Simulation summary

* AsPd₄Sb (space group Cmc2₁, #36): r2SCAN resistivity times mean free path along worst axis 27.8 ×10⁻¹⁶ Ω m²
* Mg4Pt2AgAu (space group R-3m): r2SCAN resistivity times mean free path along worst axis 10.9 ×10⁻¹⁶ Ω m²